Computed values

1. Y4Ga2O9 in P21/c: r²SCAN+rVV10 net moment 0.00 μB/formula unit
2. CaMo3Se4 in P-1: r2SCAN meta-GGA magnetic moment 0.00 μB/formula unit
3. Ru6Si in R-3m: r2SCAN meta-GGA magnetic moment 0.00 μB per formula unit
4. Mg2MnBr6 in P-31m: HSE06 hybrid DFT (remark: other calculations of this phase find no net moment) magnetic moment 5.00 μB/formula unit
5. K3PuF6 in P21/c: r²SCAN+U total spin moment per formula unit 5.0 μB
6. CoRuP in F-43m: DFT-LDA net moment per formula unit 0.00 μB
7. Sr2TaO4 in I4/mmm: r2SCAN meta-GGA net moment 0.00 μB/formula unit
8. TiVO4 in I-4m2: DFT (PBE) magnetic moment 0.99 μB per formula unit
9. NaVO3 in Cc: r²SCAN+rVV10 net magnetic moment 0.00 μB per formula unit
10. InAlNbTe5 in P-1: r²SCAN+rVV10 (remark: the magnetic order is undecided) total magnetic moment 0.44 μB per formula unit
11. CaYCuI6 in C2: r²SCAN+rVV10 total spin moment per formula unit 0.00 μB
12. Cu2NiGeO5 in C2/m: DFT (PBEsol) (remark: doubtful: a reported test of magnetic order or of stability may not show what is said of it) total spin moment per formula unit 2.04 μB